Calculated properties

Fe₂B (101)/Nb₅Se₄ (100) was studied in r2SCAN+rVV10, where its work of separation per unit area equals 1.92 J/m², its shortest interatomic distance across the interface equals 2.30 Å and its junction contact potential equals 0.13 eV. P4/mmm BaNb4O6(001) on Fm-3m Cu(111), fit 2 was studied in r2SCAN+rVV10, where its work of separation per unit area equals 1.37 J/m², its shortest interatomic distance across the interface equals 2.23 Å and its junction contact potential equals -1.54 eV. Within r2SCAN+rVV10, CoPt (001)/Ir₂P (100) is found to have a work of separation per unit area of 6.19 J/m², a shortest interatomic distance across the interface of 2.55 Å and a junction contact potential of -0.76 eV. tetragonal BaTiO₃ (100)/InP (100), coincidence cell 2 was studied in r2SCAN+rVV10, where its work of separation per unit area equals 1.26 J/m², its shortest interatomic distance across the interface equals 2.10 Å and its interface dipole potential step ΔV equals 0.196 eV. Ru₅Si₃ (110)/TlBr (110) was studied in r2SCAN+rVV10 (remark: this method failed a lab check: work of separation), where its work of separation per unit area equals 1.32 J/m². BaCu₂O₂ (001)/CaS (100) was studied in r2SCAN+rVV10, where its work of separation per unit area equals 1.45 J/m², its shortest interatomic distance across the interface equals 2.18 Å and its interface dipole potential step ΔV equals -1.22 eV. Ru (0001) on Ti-terminated Ti₂AlC (0001) (211 MAX structure) was studied in r2SCAN+rVV10 (remark: this method failed its lab check), where its interface separation energy equals 5.66 J/m², its work of adhesion (capped at twice the metal surface energy) equals 5.66 J/m² and its contact angle (CA) equals 42 °. GaS (0001)/SrMg₂Sb₂ (0001) was studied in r2SCAN+rVV10, where its work of separation per unit area equals 0.25 J/m², its shortest interatomic distance across the interface equals 3.03 Å and its interface dipole potential step ΔV equals -0.14 eV. Within r2SCAN+rVV10, SrSn (010)/WC (112̄0) is found to have a work of separation per unit area of 2.23 J/m², a shortest interatomic distance across the interface of 2.58 Å and a junction contact potential of -2.59 eV. Ru(0001) on In2O3(0001) (corundum structure) was studied in r2SCAN+rVV10 (remark: this method failed a lab check: a work of adhesion's change between two substrates), where its interface separation energy equals 1.43 J/m², its work of adhesion (capped at twice the metal surface energy) equals 1.43 J/m² and its contact angle (CA) equals 124 °. Within r2SCAN+rVV10, NiSi (011)/hexagonal La (0001) is found to have a work of separation per unit area of 3.23 J/m², a shortest interatomic distance across the interface of 2.80 Å and a junction contact potential of 1.44 eV. Within r2SCAN+rVV10, SrSe (100)/InGaSb₂ (001) [zincblende (100)] is found to have a work of separation per unit area of 0.646 J/m², a shortest interatomic distance across the interface of 2.87 Å and an interface dipole potential step ΔV of -1.21 eV. Within r2SCAN+rVV10, Fm-3m Al(100) on Pnma CaTiO3(010) (remark: this method failed a lab check: work of separation) is found to have a work of separation per unit area of 1.51 J/m². cubic CdS (111)A/Ag₂BaSnS₄ (100) was studied in r2SCAN+rVV10, where its work of separation per unit area equals 0.52 J/m², its shortest interatomic distance across the interface equals 2.10 Å and its interface dipole potential step ΔV equals -0.07 eV. Within r2SCAN+rVV10, Fm-3m Ag(111) on R-3m Ba3P2O8(0001) (remark: this method failed a lab check: work of separation) is found to have a work of separation per unit area of 0.430 J/m². Within r2SCAN+rVV10, ScAlCO (011̄2)/InI (010) is found to have a work of separation per unit area of 0.629 J/m², a shortest interatomic distance across the interface of 2.36 Å and an interface dipole potential step ΔV of -0.340 eV. Pt (100)/Mo₃B₂ (100) was studied in r2SCAN+rVV10, where its work of separation per unit area equals 5.43 J/m², its shortest interatomic distance across the interface equals 2.15 Å and its junction contact potential equals 1.27 eV. Within r2SCAN+rVV10, CuCl (110)/TiO₂ (110) [P4₂/mnm] is found to have a work of separation per unit area of 0.340 J/m², a shortest interatomic distance across the interface of 1.90 Å and an interface dipole potential step ΔV of -0.401 eV. PdTe (101̄0)/Sc₂O₃ (110) was studied in r2SCAN+rVV10 (remark: this method failed a lab check: work of separation), where its work of separation per unit area equals 0.46 J/m². Zr (0001)/LuS (100) was studied in r2SCAN+rVV10, where its work of separation per unit area equals 2.23 J/m², its shortest interatomic distance across the interface equals 2.62 Å and its junction contact potential equals 2.00 eV. Within r2SCAN+rVV10, R-3m PtCoO2(0001) on P42/mnm TaO2(100) is found to have a work of separation per unit area of 3.86 J/m², a shortest interatomic distance across the interface of 2.04 Å and a junction contact potential of 0.80 eV. Within r2SCAN+rVV10, Ag (111) on Li₂SiO₃ (100) (lithium metasilicate structure) (remark: this method failed a lab check: a work of adhesion's change between two substrates) is found to have an interface separation energy of 0.46 J/m², a work of adhesion (capped at twice the metal surface energy) of 0.46 J/m² and a contact angle (CA) of 129 °. Within r2SCAN+rVV10, Fm-3m LaMg3(110) on Fm-3m VN(100) is found to have a work of separation per unit area of 1.96 J/m², a shortest interatomic distance across the interface of 2.11 Å and a junction contact potential of -0.0549 eV. BeTe (100)/K₂HgO₂ (001), coincidence cell 2 was studied in r2SCAN+rVV10, where its work of separation per unit area equals 1.16 J/m², its shortest interatomic distance across the interface equals 1.52 Å and its interface dipole potential step ΔV equals 4.96 eV.